DFT results

AgCuB2Se4 (P2221)
functional: derived from AMSET without the carriers' screening of phonons (r²SCAN's bands fitted to HSE06's, with spin-orbit coupling), and from the phonons' Boltzmann equation (r²SCAN)
peak figure of merit with electrons at 900 K for the lattice scaled from 300 K: 0.93